Computed values

Calculations on Ti6WRh5 in Cmmm, No. 65 with DFT-r2SCAN yield a distance to the convex hull of 8 meV per atom, a cohesive energy of 5.98 eV per atom, a Fermi-level density of states of 0.92 per eV per atom, a bare Sommerfeld coefficient of 26.0 mJ/(mol K²), a crystallographic density Dx of 9.18 g/cc and a formation energy per atom including spin-orbit coupling of -0.705 eV per atom. With DFT-r2SCAN, we obtain for CrPt7 in Fm-3m, No. 225 a distance to the convex hull of 23 meV per atom, a cohesive energy of 5.57 eV per atom, a Fermi-level density of states of 1.49 per eV per atom, a bare Sommerfeld coefficient of 28.16 mJ/(mol K²), a crystallographic density Dx of 19.45 g/cc and a formation energy per atom including spin-orbit coupling of -0.162 eV per atom. With DFT-r2SCAN, we obtain for Zr3Fe7Co2 in R-3m a distance to the convex hull of 63 meV per atom, a cohesive energy of 5.08 eV per atom, a Fermi-level density of states of 0.76 per eV per atom, a bare Sommerfeld coefficient of 21.6 mJ/(mol K²) and a crystallographic density Dx of 7.66 g/cc. With DFT-r2SCAN, we obtain for Mg4Zn3 in P6_3/m, No. 176 a distance to the convex hull of 68 meV per atom, a cohesive energy of 1.65 eV per atom, a Fermi-level density of states of 0.26 per eV per atom, a bare Sommerfeld coefficient of 4.27 mJ/(mol K²) and a crystallographic density Dx of 3.84 g/cc. Calculations on LaIr6Sn4 in P-6m2, No. 187 with DFT-r2SCAN yield a distance to the convex hull of 124 meV per atom, a cohesive energy of 5.71 eV per atom, a Fermi-level density of states of 0.38 per eV per atom, a bare Sommerfeld coefficient of 9.9 mJ/(mol K²), a crystallographic density Dx of 14.3 g/cc and a formation energy per atom including spin-orbit coupling of -0.249 eV per atom. With r²SCAN+rVV10, we obtain for Ba6AsTe2At3 in C2/m a distance to the convex hull of 0.0 meV per atom, a Fermi-level density of states of 0.44 per eV per atom, a bare Sommerfeld coefficient of 12.4 mJ/(mol K²), a crystallographic density Dx of 5.70 g/cc and a formation energy per atom including spin-orbit coupling of -1.681 eV per atom. With DFT-r2SCAN, we obtain for Ba4AlSi3 in Pmm2, No. 25 a distance to the convex hull of 26 meV per atom, a cohesive energy of 3.68 eV per atom, a Fermi-level density of states of 0.31 per eV per atom, a bare Sommerfeld coefficient of 5.84 mJ/(mol K²) and a crystallographic density Dx of 4.13 g/cc. Calculations on LaY5Au6 in Cmmm, No. 65 with DFT-r2SCAN yield a distance to the convex hull of 55 meV per atom, a cohesive energy of 4.65 eV per atom, a Fermi-level density of states of 0.60 per eV per atom, a bare Sommerfeld coefficient of 16.9 mJ/(mol K²), a crystallographic density Dx of 10.31 g/cc and a formation energy per atom including spin-orbit coupling of -0.921 eV per atom.